First-principles data

We ran r2SCAN+rVV10 on Ni2In-type magnesium silicide and found that its unit-cell volume is 116.1 Å³ and its number of formula units Z is 2.

We ran DFT-LDA on nickel and found that its unit-cell volume (4 atoms) is 40.29 Å³ and its volume per atom is 10.07 Å³.

We ran r2SCAN meta-GGA on CsNaTiO3 in Cmcm and found that its unit-cell volume is 379.0 Å³ and its number of atoms in the cell is 24.

We ran r2SCAN+rVV10 on ZrW2O7 in Pc and found that its unit-cell volume (Z = 8) is 947.2 Å³.

When Mg5TaO6 in C2/m is calculated with DFT-LDA (remark: doubtful: a missing or small moment may come from starting with too little spin, or none), the unit-cell volume is 230.6 Å³, the number of atoms in the cell is 24 and the volume per atom is 9.610 Å³.

When W2V2S5Te3 in Cm is calculated with r2SCAN+D3(BJ), the unit-cell volume is 486.1 Å³ and the number of formula units Z is 2.

We ran MACE-MPA-0 (machine-learned potential) on TiCr4Mo2 in R-3m and found that its unit-cell volume (hexagonal axes) is 285.1 Å³ and its number of atoms in the cell is 21.

When In5Bi2Te in Cm is calculated with r2SCAN+rVV10, the unit-cell volume (Z = 2) is 465.6 Å³ and the volume per atom is 29.10 Å³.